Computed values

Bi₂Ba₅OSe in P4/mmm by AM05 -> volume of the unit cell (Z = 1) 336.8 Å³, volume per atom 37.42 Å³
rocksalt ZnTe by r2SCAN -> cell volume 187.9 Å³, number of atoms in the cell 8